- YbRhO<sub>3</sub> in No. 63: r2SCAN Yb 5d projected DOS at the Fermi level (states/eV per Yb atom) 0.027, Yb 4f projected DOS at the Fermi level (states/eV per Yb atom) 1.90, Rh 4d projected DOS at the Fermi level (states/eV per Rh atom) 0.52, O 2p projected DOS at the Fermi level (states/eV per O atom) 0.11
- YHfCu4 in P4/mmm: r2SCAN bulk modulus B 114 GPa